{"compound": "C₁₂H₁₁Cl₃CoN₆", "space_group": "P1̄, No. 2", "system": "at 2 GPa", "method": "RS-DDH", "magnetic moment [μB/atom]": 0.09}
{"compound": "intermetallic Mg₂Ni₃Sn₂", "space_group": "R3m, No. 160", "method": "r²SCAN+rVV10", "magnetic moment [μB/atom]": 0.00}
{"compound": "Rb₂PbCdBr₄Cl₂", "space_group": "P2₁/c, No. 14", "method": "r²SCAN+rVV10", "magnetic moment [μB/atom]": 0.00}
{"compound": "Hf2OsZn", "space_group": "P4/mmm", "method": "r2SCAN", "magnetic moment [μB/atom]": 0.00}
{"compound": "intermetallic MnRu₂Al", "space_group": "R3̄m, No. 166", "method": "PBEsol", "magnetic moment [μB/atom]": 0.00}
{"compound": "C₆H₁₈Cl₂N₁₈NiO₄", "space_group": "P3, No. 143", "method": "r²SCAN+rVV10", "magnetic moment [μB/atom]": 0.04}
{"compound": "NiCo₂Mn₃(PO₄)₆", "space_group": "P1, No. 1", "method": "r²SCAN+U", "magnetic moment [μB/atom]": 0.19}
{"compound": "nickel technetium oxide NiTcO₂", "space_group": "C2/m, No. 12", "method": "r²SCAN+U", "magnetic moment [μB/atom]": 0.27}
{"compound": "Bi7Cu8GeS16", "space_group": "Pm", "method": "r2SCAN", "magnetic moment [μB/atom]": 0.00}
{"compound": "V₂SiO₅", "space_group": "I4₁/amd, No. 141", "system": "-4.5% uniaxial strain along [001]", "method": "r2SCAN", "magnetic moment [μB/atom]": 0.50}
{"compound": "Ba6As2NS", "space_group": "P21/c", "method": "r²SCAN+rVV10", "magnetic moment [μB/atom]": 0.10}
{"compound": "intermetallic Hf₄FeCu", "space_group": "P4/mmm, No. 123", "method": "r2SCAN", "magnetic moment [μB/atom]": 0.00}